r2SCAN meta-GGA gives Ce3(BO3)S3 (P-1) a VB1–VB2 splitting in the spin channel of the VBM of 0.00 eV and a splitting between the highest spin-up and highest spin-down valence states of 1.66 eV.
GGA-PBEsol gives ilmenite-type sodium niobate (biaxially strained by -1% in the (0001) plane) a softest optical mode frequency at q = 0 (negative if unstable) of 157.9 cm^-1, a mean electronic dielectric constant ε∞ of 3.999, a n∞ (orientational average) of 2.000 and an extraordinary minus ordinary refractive index of -0.414.
r2SCAN meta-GGA gives Mo2CoAg (Pmm2, orthorhombic) a density of states within about 0.2 eV of the Fermi energy of 0.834 states/eV per atom and an avg. Fermi velocity vF of 3.265 10⁵ m/s.
r2SCAN meta-GGA predicts that Ca5Ga4 (C2/m) has a hyperbolic bandwidth of 0.00 eV and a ⟨ε2^inter⟩ (800–2500 nm) of 26.
r²SCAN+rVV10 predicts that AgPb2IBr4 (C2/m) has a hull distance of 29 meV/atom, a cohesive energy (E_coh) of 2.92 eV/atom, a mass per unit volume of 6.66 g/cm3 and a SOC-corrected formation energy of -0.757 eV/atom.
r2SCAN meta-GGA predicts that the (010) facet of La4Ga2O9 (P2_1/c, monoclinic) (terminated by 2 Ga, with 2 O, a half-occupied layer of O, 2 O and 2 La beneath, from the bulk band edges) has a valence band maximum below the vacuum level of 6.0 eV.
DFT-LDA predicts that Ti2NbSb (P4/mmm, tetragonal) has a softest optical mode frequency at q = 0 (negative if unstable) of 142.4 cm^-1.
r2SCAN meta-GGA gives Ti3PdC2 (P63/mmc) a real part of the relative permittivity at 633 nm of 2.5 and an imaginary part of the dielectric function at 633 nm of 23.
r2SCAN meta-GGA predicts that NdCoSi3 (I4mm) has an average frequency weighted by the Nd partial VDOS of 119 cm^-1, an average frequency weighted by the Co partial VDOS of 239 cm^-1 and an average frequency weighted by the Si partial VDOS of 272 cm^-1.
r2SCAN meta-GGA predicts that W3MoS2Se4Te2 (P3m1, trigonal) (remark: doubtful: it includes the strain energy of another functional's geometry) has a heat of formation of -0.6 eV/atom.
r²SCAN with spin–orbit coupling gives strontium magnesium tungstate (Sr2MgWO6) (C2/m, monoclinic) a spin-orbit-induced spin splitting in the valence band of 0.00 meV, a valence-band spin-splitting constant of 0.00 eV Å, a conduction-electron spin splitting of 0.00 meV and a spin-splitting strength α in the conduction band of 0.00 eV Å.
HSE06 hybrid DFT predicts that Ca2TaVO6 (P-1, triclinic) has a computed min. direct gap of 2.52 eV and a computed energy gap including spin-orbit interaction of 2.38 eV.
rVV10 predicts that HfSnS2Te2 (P3m1, trigonal) has a softest optical mode frequency at q = 0 (negative if unstable) of 22.33 cm^-1.
HSE06 hybrid DFT predicts that RuPt (P4/nmm, tetragonal) has a computed band-gap energy of 0.0 eV.
r²SCAN+rVV10 predicts that Na2InPuI6 (R3) has a valence-band effective DOS at 300 K of 7.1e+19 cm^-3, a VB1–VB2 splitting in the spin channel of the VBM of 0.09 eV and a splitting between the highest spin-up and highest spin-down valence states of 0.17 eV.
r2SCAN meta-GGA predicts that skutterudite NiSb3 has a K0 of 80 GPa.
r2SCAN meta-GGA predicts that Ti5RhPt2 (P-4m2, tetragonal) has a titanium 3d density of states at the Fermi energy per eV per titanium atom of 0.81, a rhodium 4d density of states at the Fermi energy per eV per rhodium atom of 0.31 and a platinum 5d density of states at the Fermi energy per eV per platinum atom of 0.17.
r²SCAN with spin–orbit coupling gives electrons in Sr6YSc(BO3)6 (R-3) (remark: The electrons are so heavy that they may hop rather than move in bands, which the calculation assumes) a maximum PF/τ at 300 K of 6.8 ×10¹⁰ W/(m K² s), a maximum PF/τ at 600 K of 5.6 ×10¹⁰ W/(m K² s) and a maximum PF/τ at 900 K of 4.2 ×10¹⁰ W/(m K² s).
r2SCAN meta-GGA gives silver antimony selenide (AgSbSe2) (R-3m, rhombohedral) an imaginary dielectric function ε2 (interband only) at 3 eV of 29 and an imaginary dielectric function ε2 (interband only) at 5 eV of 3.1.
r²SCAN+rVV10 gives La4Bi2PTe (P2/m, monoclinic) a mean atoms-in-molecules (AIM) basin volume for La of 24.4 Å³, a mean atoms-in-molecules (AIM) basin volume for Bi of 45.4 Å³, a mean atoms-in-molecules (AIM) basin volume for P of 36.4 Å³ and a mean atoms-in-molecules (AIM) basin volume for Te of 42.0 Å³.
mBEEF predicts that GaAl5P5Sb (P3m1) (on the lattice of GaAl5As5Sb) has a computed band-gap energy of 0.4 eV.
optB88-vdW gives TiWNbC3 (P3m1, trigonal) a density of states within about 0.2 eV of the Fermi energy of 0.396 states/eV per atom.
r2SCAN meta-GGA gives HoAlTeO6 (P-31c, trigonal) a VB1–VB2 splitting of 0.00 eV.
r2SCAN meta-GGA gives Mg2Au6Ga (P4_2/mnm, tetragonal) a gold 5d occupation number per atom of 9.8, an occupied Au 5d band center relative to the Fermi level of -4.92 eV, a gallium 4s occupation number per atom of 1.4, an occupied Ga 4s band center relative to the Fermi level of -7.20 eV, a gallium 4p occupation number per atom of 2.8 and an occupied Ga 4p band center relative to the Fermi level of -4.32 eV.